{"formula": "monoclinic Zr2CrRe2B6", "sg": "C2/c", "xc": "DFT-PBE", "cell volume V [Å³]": 487.5, "number of atoms in the cell": 44}
{"formula": "triclinic Cd2MgZn3S2Se4", "sg": "P1", "xc": "DFT-PBEsol", "cell volume V [Å³]": 283.7, "number of formula units Z": 1}
{"formula": "monoclinic Pt4GeSi", "sg": "C2/m", "xc": "PET-OMat-S (machine-learned potential)", "cell volume V [Å³]": 197.0, "number of formula units Z": 2}
{"formula": "monoclinic CsCo3O6", "sg": "C2/m", "xc": "SevenNet-l3i5 (machine-learned potential)", "cell volume V [Å³]": 294.0, "number of atoms in the cell": 20}
{"formula": "monoclinic Sc6C4O", "sg": "C2/m", "xc": "DFT-r2SCAN", "cell volume V [Å³]": 310.2, "number of atoms in the cell": 22}
{"formula": "orthorhombic TlCu3Te3", "sg": "Immm", "xc": "r²SCAN+rVV10", "cell volume V [Å³]": 706.4, "number of atoms in the cell": 28, "volume per atom [Å³]": 25.23}
{"formula": "monoclinic SnSi2GeSe8", "sg": "C2", "xc": "BEEF-vdW", "cell volume V [Å³]": 718.6, "number of formula units Z": 2}
{"formula": "tetragonal CdMg3O4", "sg": "P-4m2", "xc": "DFT-PBE", "cell volume V [Å³]": 106.4, "number of formula units Z": 1, "volume per atom [Å³]": 13.29}
{"formula": "IrBiSb", "sg": "P21/c", "xc": "DFT-r2SCAN", "cell volume V [Å³]": 284.9, "number of formula units Z": 4}
{"formula": "CaAl2Si2-type BaMg2As2", "xc": "r²SCAN+rVV10", "cell volume V [Å³]": 133.3, "number of atoms in the cell": 5}
{"formula": "triclinic AgIn2O2(OH)4", "sg": "P-1", "xc": "r²SCAN+rVV10", "cell volume V [Å³]": 250.4, "number of atoms in the cell": 26}
{"formula": "rhombohedral MgCd3S2Se2", "sg": "R3m", "xc": "DFT-HSE06", "cell volume V (hexagonal axes) [Å³]": 636.3, "number of formula units Z": 3}
{"formula": "tetragonal SnTe3", "sg": "P4/mmm", "xc": "DFT (LDA)", "cell volume V (Z = 1) [Å³]": 121.1, "volume per atom [Å³]": 30.28}
{"formula": "orthorhombic Pb2SnF6", "sg": "Imm2", "xc": "DFT-PBE", "cell volume V (Z = 2) [Å³]": 324.7, "volume per atom [Å³]": 18.04}
{"formula": "C40 chromium disilicide", "sg": "P6222", "xc": "DFT-PBEsol", "cell volume V [Å³]": 104.3, "number of formula units Z": 3}
{"formula": "Rb2K2Se3S3", "sg": "Cm", "xc": "PET-MAD-S 1.6 (machine-learned potential)", "cell volume V [Å³]": 622.3, "number of formula units Z": 2}
{"formula": "AlSb", "sg": "F-43m", "xc": "PBE+D3", "cell volume V [Å³]": 237.0, "number of formula units Z": 4}
{"formula": "Ni2ZnGe", "sg": "Fm-3m", "xc": "DFT-PBE", "cell volume V (Z = 4) [Å³]": 196.6}
{"formula": "CdZnTe2", "sg": "Pmm2", "xc": "DFT-r2SCAN", "cell volume V (4 atoms) [Å³]": 127.1}
{"formula": "hexagonal phosphorus triiodide", "sg": "P63", "xc": "optB86b-vdW", "cell volume V (Z = 2) [Å³]": 307.0}
{"formula": "tetragonal lithium gallium telluride", "sg": "I4/mcm", "xc": "PET-OMAD-S (machine-learned potential)", "cell volume V [Å³]": 404.0, "number of formula units Z": 4}
{"formula": "K2TiCl2I4", "sg": "C2/m", "xc": "DFT-HSE06", "cell volume V [Å³]": 668.8, "number of atoms in the cell": 18}
{"formula": "cubic Ba3WS6", "sg": "Fm-3m", "xc": "DFT-PBE", "cell volume V (Z = 4) [Å³]": 1182}
{"formula": "cubic ZnPtSn", "sg": "F-43m", "xc": "DFT-HSE06", "cell volume V (12 atoms) [Å³]": 235.4}